Computed values

BaGd2NiO5 (space group Immm) | r2SCAN+U | cell volume V 253.8 Å³ | number of atoms in the cell 18
In$_2$GaAlSbAs$_3$ (space group Cm, No. 8) | LDA | unit-cell volume 421.4 Å³ | number of formula units Z 2
niobium zirconium nitride Nb$_4$ZrN$_5$ (space group R-3m, No. 166) | LDA | cell volume V (hexagonal axes) 317.3 Å³ | number of formula units Z 3
Lu2RuTl (space group P4/mmm) | r2SCAN | unit cell volume (4 atoms) 87.56 Å³